Formula & Symmetry & Theory & EPC constant λ \\
\hline
Heusler ScCu2In & - & linear response in r²SCAN & 0.29 \\
AcPd2Si2 & C2/c & linear response in PBEsol & 0.49 \\
TaNb6Al & R-3m & linear response in r²SCAN & 0.98 \\